Simulation summary

We ran r²SCAN on the Os-Be compound OsBe$_{5}$ (#216) and found that its unit cell volume is 210.7 Å³ and its number of formula units Z is 4. We ran r²SCAN+D4 on the molybdenum sulfide MoS$_{2}$ (#187) and found that its unit cell volume (3 atoms) is 59.52 Å³ and its volume per atom is 19.84 Å³. When the Na-Ba-Cd compound NaBa$_{4}$Cd$_{3}$ (#123) is calculated with r²SCAN, the unit cell volume is 331.7 Å³ and the number of atoms in the cell is 8. We ran PBE on the zirconium tin oxide ZrSn$_{3}$O$_{8}$ (#115) and found that its unit cell volume (12 atoms) is 172.4 Å³. We ran SCAN on Pb4SeTe3 (P3m1) and found that its unit cell volume (8 atoms) is 329.1 Å³ and its volume per atom is 41.13 Å³. When bromellite (BeO) is calculated with HSE06, the unit cell volume (Z = 2) is 27.30 Å³. When ordered K$_{0.25}$Li$_{0.75}$MnF$_{3}$ (#204) is calculated with r²SCAN+U, the unit cell volume is 481.6 Å³ and the number of atoms in the cell is 40. We ran PET-OMAD-S (machine-learned potential) on Pb$_{4}$S$_{2}$SeTe (#65) and found that its unit cell volume is 455.3 Å³ and its number of formula units Z is 2. We ran r²SCAN+rVV10 on AgAsS$_{2}$ (#148) and found that its unit cell volume (hexagonal axes) is 1529 Å³ and its number of atoms in the cell is 72. When Y3N2Cl (P63/mmc) is calculated with r²SCAN, the unit cell volume is 204.1 Å³ and the number of atoms in the cell is 12. When the lanthanum nickel phosphide LaNi$_{2}$P$_{2}$ (#139) is calculated with PET-OMat-S (machine-learned potential), the unit cell volume is 155.7 Å³ and the number of atoms in the cell is 10. When SiSn (#166) is calculated with PBE, the unit cell volume (hexagonal axes) is 332.9 Å³ and the number of formula units Z is 6. We ran PET-OMAD-S (machine-learned potential) on BAlN$_{2}$ (#156) and found that its unit cell volume (4 atoms) is 32.88 Å³. We ran HSE06 on Ti$_{4}$C$_{2}$SnPb (#10) and found that its unit cell volume is 121.4 Å³, its number of formula units Z is 1 and its volume per atom is 15.18 Å³. We ran rev-vdW-DF2 on the lanthanum palladium tin silicide LaPdSn$_{2}$Si (#107) and found that its unit cell volume (10 atoms) is 238.0 Å³ and its volume per atom is 23.80 Å³. When HIClO (#2) is calculated with r²SCAN+D4, the unit cell volume is 180.7 Å³ and the number of formula units Z is 2. When the zirconium hafnium niobium nitride ZrHfNbN$_{3}$ (#156) is calculated with PBEsol, the unit cell volume is 67.33 Å³ and the number of atoms in the cell is 6. When GaAlO3 (R32) is calculated with PBE, the unit cell volume (hexagonal axes) is 282.6 Å³ and the number of formula units Z is 6. We ran SevenNet-l3i5 (machine-learned potential) on the palladium ruthenium fluoride PdRuF$_{6}$ (#148) and found that its unit cell volume (hexagonal axes) is 333.6 Å³, its number of formula units Z is 3 and its volume per atom is 13.90 Å³. We ran PBEsol on In4N3As (P3m1) and found that its unit cell volume is 144.5 Å³ and its number of formula units Z is 1. We ran PBEsol on the lead tin tantalum oxide Pb$_{2}$SnTa$_{4}$O$_{13}$ (#8) and found that its unit cell volume (Z = 2) is 588.8 Å³. When wurtzite InP (P63mc) is calculated with r²SCAN, the unit cell volume (Z = 2) is 102.9 Å³. When the nickel silver copper antimonide Ni$_{5}$AgCu$_{4}$Sb$_{2}$ (#8) is calculated with HSE06, the unit cell volume (24 atoms) is 315.2 Å³. We ran PBE on the Ta-W-Mo compound TaW$_{2}$Mo$_{2}$ (#139) and found that its unit cell volume is 163.4 Å³, its number of formula units Z is 2 and its volume per atom is 16.34 Å³. When the titanium vanadium cobalt antimonide TiVCo$_{2}$Sb$_{2}$ (#115) is calculated with r²SCAN, the unit cell volume (Z = 1) is 99.21 Å³. We ran PBEsol on NbFe (Cmmm) (remark: not the ground state) and found that its unit cell volume is 56.23 Å³ and its number of formula units Z is 2. When Li3IrO4 (P-1) is calculated with PBE, the unit cell volume is 144.5 Å³, the number of atoms in the cell is 16 and the volume per atom is 9.030 Å³. When ordered Sr$_{0.8}$Ca$_{0.2}$O (#87) is calculated with HSE06, the unit cell volume is 329.2 Å³, the number of atoms in the cell is 20 and the volume per atom is 16.46 Å³. When elpasolite Cs$_{2}$NaBiCl$_{6}$ is calculated with BEEF-vdW, the unit cell volume is 1381 Å³ and the number of atoms in the cell is 40. We ran r²SCAN+D3(BJ) on Sb$_{2}$Te$_{3}$ (#164) and found that its unit cell volume is 166.7 Å³ and its number of formula units Z is 1. We ran r²SCAN on Na$_{6}$As$_{2}$S$_{7}$ (#146) and found that its unit cell volume (hexagonal axes, Z = 3) is 1029 Å³ and its volume per atom is 22.87 Å³. When the calcium cobalt zinc carbide Ca$_{2}$CoZnC (#123) is calculated with r²SCAN, the unit cell volume (Z = 1) is 94.10 Å³.